DFT results

Within r²SCAN, Au3HfTe4 (P-43m) is found to have a cell volume V of 242.5 Å³ and a number of formula units Z of 1.
orthorhombic Bi₂I₄O₁₃ (No. 19) was studied in MS2, where its conventional cell volume (76 atoms) equals 1197 Å³.
Within GGA-PBEsol, tetragonal ordered CdS₀.₄Se₀.₄Te₀.₂ (No. 107) is found to have a unit cell volume (20 atoms) of 450.3 Å³.
Within GGA-PBEsol, rhombohedral ordered CoGe₀.₂₅Si₀.₇₅ (No. 146) is found to have a unit cell volume (hexagonal axes) of 263.3 Å³ and a number of atoms in the cell of 24.
Within r²SCAN+U, ferberite (FeWO₄) is found to have a cell volume V (12 atoms) of 135.2 Å³.
monoclinic ordered Hf₀.₅Ti₀.₅Ge (No. 11) was studied in GGA-PBE, where its unit cell volume equals 139.6 Å³, its number of atoms in the cell equals 8 and its volume per atom equals 17.45 Å³.
cubic lead molybdenum oxide (PbMo₂O₆) (No. 225) was studied in GGA-PBEsol, where its volume of the unit cell equals 466.6 Å³ and its number of atoms in the cell equals 36.
Within r²SCAN+SOC, orthorhombic Nb₂WCN₂ (No. 38) is found to have a unit-cell volume of 129.4 Å³ and a number of atoms in the cell of 12.